{"formula": "MgCuO3", "sg": "R-3", "xc": "PBE", "unit cell volume (hexagonal axes, 30 atoms) [Å³]": 303.5}
{"formula": "Ga2AlP2As", "sg": "P3m1", "xc": "r²SCAN+D4", "unit cell volume [Å³]": 125.6, "number of formula units Z": 1}
{"formula": "monoclinic Hf4InGa", "sg": "C2/m", "xc": "r2SCAN", "unit cell volume [Å³]": 247.7, "number of formula units Z": 2}
{"formula": "hexagonal Sc3O", "sg": "P63/mcm", "xc": "TM", "unit cell volume (8 atoms) [Å³]": 145.4}
{"formula": "monoclinic CrO(SeO4)", "sg": "C2/c", "xc": "r²SCAN+rVV10", "unit cell volume (28 atoms) [Å³]": 341.9}
{"formula": "hexagonal niobium ditelluride", "sg": "P63/mmc", "xc": "LDA", "unit cell volume [Å³]": 145.7, "number of formula units Z": 2}
{"formula": "orthorhombic RbTaOF4", "sg": "Immm", "xc": "r²SCAN+rVV10", "unit cell volume (14 atoms) [Å³]": 280.7}
{"formula": "orthorhombic Pb4Sn4Se2TeS5", "sg": "Immm", "xc": "CAM-B3LYP", "unit cell volume [Å³]": 917.4, "number of atoms in the cell": 32}
{"formula": "tetragonal ordered Sn0.5Ge0.25Si0.25", "sg": "I-42d", "xc": "PBEsol", "unit cell volume [Å³]": 444.2, "number of atoms in the cell": 16}
{"formula": "monoclinic Mg3Te2Se", "sg": "Cc", "xc": "r²SCAN+rVV10", "unit cell volume (Z = 4) [Å³]": 737.0}
{"formula": "tetragonal GdCuSb2", "sg": "P4/nmm", "xc": "r2SCAN", "unit cell volume [Å³]": 185.2, "number of formula units Z": 2, "volume per atom [Å³]": 23.15}
{"formula": "TiNb2Ge", "sg": "P42/mmc", "xc": "r2SCAN", "unit cell volume [Å³]": 133.8, "number of atoms in the cell": 8}